DFT results

r2SCAN+SOC run on InGa5N5Sb (space group P3m1) finished: volume of the unit cell (Z = 1) = 179.3 Å³
r2SCAN+rVV10 run on Fr₃Cu₃Sb₂ (space group R3̄m, No. 166) finished: volume of the unit cell (hexagonal axes, 24 atoms) = 847.7 Å³, volume per atom = 35.32 Å³
r2SCAN+rVV10 run on Ni2ZrTe3 (space group P21/m) finished: volume of the unit cell = 287.4 Å³, number of atoms in the cell = 12
DFT-r2SCAN run on Rb₂KAgH₅ (space group I4/mcm, No. 140) finished: volume of the unit cell (36 atoms) = 718.9 Å³, volume per atom = 19.97 Å³
r2SCAN+rVV10 run on TlGeCl₃ (space group P2₁2₁2₁, No. 19) finished: volume of the unit cell (Z = 4) = 566.0 Å³, volume per atom = 28.30 Å³
PW91 run on CoPdGe₂ (space group Pmn2₁, No. 31) finished: volume of the unit cell (Z = 2) = 120.1 Å³
DFT-HSE06 run on osmium tetraphosphide (space group C222₁, No. 20) finished: volume of the unit cell (Z = 4) = 308.1 Å³
r2SCAN+U run on RbCrICl₂ (space group Pc, No. 7) finished: volume of the unit cell (20 atoms) = 616.2 Å³, volume per atom = 30.81 Å³
DFT-PBE run on GeCO4 (space group Cc) finished: volume of the unit cell = 303.1 Å³, number of atoms in the cell = 24, volume per atom = 12.63 Å³
SevenNet-l3i5 (machine-learned potential) run on NaLiTaNbO₆ (space group R3, No. 146) finished: volume of the unit cell (hexagonal axes) = 355.7 Å³, number of atoms in the cell = 30, volume per atom = 11.86 Å³
DFT-r2SCAN run on AuCu₃ (space group R3̄m, No. 166) finished: volume of the unit cell (hexagonal axes) = 156.3 Å³, number of atoms in the cell = 12
r2SCAN+D4 run on Bi₂GeTe₄ (space group R3̄m, No. 166) finished: volume of the unit cell (hexagonal axes, Z = 3) = 688.6 Å³
TPSS run on ordered Sn₀.₁Ge₀.₃Si₀.₆ (space group I4̄m2, No. 119) finished: volume of the unit cell (20 atoms) = 451.6 Å³, volume per atom = 22.58 Å³
r2SCAN+rVV10 run on CsPbAsBr₆ (space group P312, No. 149) finished: volume of the unit cell (9 atoms) = 365.1 Å³
r2SCAN+U+rVV10 run on lithium arsenide (space group P6₃/mmc, No. 194) finished: volume of the unit cell = 126.6 Å³, number of formula units Z = 2
r2SCAN+SOC run on Ag₂PbTe₃ (space group Imm2, No. 44) finished: volume of the unit cell = 415.7 Å³, number of atoms in the cell = 12, volume per atom = 34.64 Å³